| Compound | Space group | Method | Result |
|---|---|---|---|
| Mg2CrH6 | #225 | r2SCAN | mean Bader basin volume V_Bader of Mg 5.8 Å3; mean Bader basin volume V_Bader of Cr 11.1 Å3; mean Bader basin volume V_Bader of H 8.2 Å3 |
| KAl5S8 | #12 | r2SCAN | mean Bader basin volume V_Bader of K 20.9 Å3; mean Bader basin volume V_Bader of Al 4.7 Å3; mean Bader basin volume V_Bader of S 27.5 Å3 |
| Fr2CaSnCl6 | Fm-3m | r2SCAN+rVV10 | mean Bader basin volume V_Bader of Fr 44.5 Å3; mean Bader basin volume V_Bader of Ca 12.7 Å3; mean Bader basin volume V_Bader of Sn 20.9 Å3; mean Bader basin volume V_Bader of Cl 34.3 Å3 |
| C24H24N6O8S2Zn | #2 | r2SCAN+rVV10 | mean Bader basin volume V_Bader of N 13.6 Å3; mean Bader basin volume V_Bader of H 4.6 Å3; mean Bader basin volume V_Bader of Zn 9.2 Å3; mean Bader basin volume V_Bader of C 10.1 Å3; mean Bader basin volume V_Bader of O 16.2 Å3; mean Bader basin volume V_Bader of S 5.1 Å3 |
| Hf2AuZn2 | P4/mbm | r2SCAN | mean Bader basin volume V_Bader of Hf 15.3 Å3; mean Bader basin volume V_Bader of Au 24.9 Å3; mean Bader basin volume V_Bader of Zn 16.0 Å3 |
| MgPt | #221 | r2SCAN | mean Bader basin volume V_Bader of Mg 5.0 Å3; mean Bader basin volume V_Bader of Pt 25.8 Å3 |
| La2Au17 | #166 | r2SCAN | mean Bader basin volume V_Bader of La 21.8 Å3; mean Bader basin volume V_Bader of Au 19.6 Å3 |
| AgInO(SO4) | C2/c | r2SCAN | mean Bader basin volume V_Bader of Ag 19.6 Å3; mean Bader basin volume V_Bader of In 12.2 Å3; mean Bader basin volume V_Bader of S 3.5 Å3; mean Bader basin volume V_Bader of O 14.2 Å3 |